First-principles data

At the r2SCAN level, Ca2GaAlO5 (Cmc21, #36) shows a field gradient Vzz (Ga) of 2.83 ×10²¹ V/m², a field gradient's asymmetry (Ga) of 0.52, a quadrupole coupling size (Ga) of 11.7 MHz, a highest NQR line (Ga) of 6.10 MHz, a field gradient Vzz (Al) of 2.47 ×10²¹ V/m² and a field gradient's asymmetry (Al) of 0.41.
According to r2SCAN, Y2Rh4Cu2B (I4/mmm, #139) has a field gradient Vzz (Y) of -1.35 ×10²¹ V/m², a field gradient's asymmetry (Y) of 0.00, a field gradient Vzz (Rh) of -6.03 ×10²¹ V/m², a field gradient's asymmetry (Rh) of 0.99, a field gradient Vzz (Cu) of -1.10 ×10²¹ V/m² and a field gradient's asymmetry (Cu) of 0.00.
According to r2SCAN, Au6ZnSn2 (Cmmm, #65) has a field gradient Vzz (Zn) of 7.66 ×10²¹ V/m², a field gradient's asymmetry (Zn) of 0.52, a quadrupole coupling size (Zn) of 22.6 MHz, a highest NQR line (Zn) of 6.46 MHz, a field gradient Vzz (Sn) of -6.83 ×10²¹ V/m² and a field gradient's asymmetry (Sn) of 0.41.
According to r2SCAN, NbCuGa (P21/m, #11) has a field gradient Vzz (Nb) of -7.84 ×10²¹ V/m², a field gradient's asymmetry (Nb) of 0.04, a quadrupole coupling size (Nb) of 60.7 MHz, a highest NQR line (Nb) of 10.1 MHz, a field gradient Vzz (Cu) of 0.41 ×10²¹ V/m² and a field gradient's asymmetry (Cu) of 0.81.
According to r2SCAN, PdCuZnAl (P4mm, #99) has a field gradient Vzz (Al) of -0.16 ×10²¹ V/m², a field gradient's asymmetry (Al) of 0.00, a quadrupole coupling size (Al) of 0.574 MHz and a highest NQR line (Al) of 0.172 MHz.
At the r2SCAN level, LiIO2F2 (Cmcm, #63) shows a field gradient Vzz (F) of 12.9 ×10²¹ V/m² and a field gradient's asymmetry (F) of 0.25.
At the r2SCAN level, MgRh2Ge (P4/mmm, #123) shows a field gradient Vzz (Mg) of -0.99 ×10²¹ V/m², a field gradient's asymmetry (Mg) of 0.00, a quadrupole coupling size (Mg) of 4.79 MHz, a highest NQR line (Mg) of 1.44 MHz, a field gradient Vzz (Rh) of 3.27 ×10²¹ V/m² and a field gradient's asymmetry (Rh) of 0.77.
According to r2SCAN, AgGa5Al4 (C2/m) has a field gradient Vzz (Ag) of -4.31 ×10²¹ V/m² and a field gradient's asymmetry (Ag) of 0.04.
At the r2SCAN level, CaAgGa2Al2 (P-3m1, #164) shows a field gradient Vzz (Ca) of 0.55 ×10²¹ V/m², a field gradient's asymmetry (Ca) of 0.00, a quadrupole coupling size (Ca) of 0.539 MHz, a highest NQR line (Ca) of 0.116 MHz, a field gradient Vzz (Ag) of -1.24 ×10²¹ V/m² and a field gradient's asymmetry (Ag) of 0.00.
According to r2SCAN, Ba2In15Sn2 (R-3m, #166) has a field gradient Vzz (Ba) of 1.18 ×10²¹ V/m², a field gradient's asymmetry (Ba) of 0.00, a quadrupole coupling size (Ba) of 6.74 MHz, a highest NQR line (Ba) of 3.37 MHz, a field gradient Vzz (Sn) of -3.46 ×10²¹ V/m² and a field gradient's asymmetry (Sn) of 0.00.
At the r2SCAN level, Zr4Sn2CN (P-3m1, #164) shows a field gradient Vzz (Sn) of -28.9 ×10²¹ V/m², a field gradient's asymmetry (Sn) of 0.00, a field gradient Vzz (C) of 0.18 ×10²¹ V/m², a field gradient's asymmetry (C) of 0.00, a field gradient Vzz (N) of -0.14 ×10²¹ V/m² and a field gradient's asymmetry (N) of 0.00.
According to r2SCAN, La3Fe7Ga2 (R-3m, #166) has a field gradient Vzz (Ga) of -6.31 ×10²¹ V/m², a field gradient's asymmetry (Ga) of 0.00, a quadrupole coupling size (Ga) of 26.1 MHz and a highest NQR line (Ga) of 13.0 MHz.